[r²SCAN+rVV10] KGe2SbTe4 (C2/m): net magnetisation = 0.00 μB per formula unit
[DFT-r2SCAN] Al₄Ga₂O₉ (P3c1, trigonal): net magnetisation = 0.00 μB per formula unit
[DFT-PBEsol] GaHf (Cmcm, orthorhombic): net magnetisation = 0.00 μB per formula unit
[vdW-DF3-opt2] AgI₂Br (Cmcm, orthorhombic): net magnetisation = 0.00 μB per formula unit
[DFT-r2SCAN] Ba₃B₂ (I4/mmm, tetragonal) (remark: the magnetic order is undecided): net magnetisation = 0.16 μB per formula unit
[HISS] K2CuC2O6 (Fdd2): net magnetisation = 1.00 μB per formula unit
[DFT-PBE] Nb2Mo4Co7 (R3m) (remark: another spin order may be lower): net magnetisation = 1.04 μB per formula unit
[DFT-r2SCAN] Al₈CoY₂ (P4/mmm, tetragonal): net magnetisation = 0.00 μB per formula unit
[DFT-r2SCAN] Sn₂MgBa (Cmcm, orthorhombic): net magnetisation = 0.00 μB per formula unit
[DFT-r2SCAN] NpLi₄S₅ (I4/m, tetragonal): net magnetisation = 0.00 μB per formula unit
[LAK] MgSrSi (P-62m, hexagonal): net magnetisation = 0.00 μB per formula unit
[DFT-PBEsol] Ni2CuAs3 (P63/mcm): net magnetisation = 0.00 μB per formula unit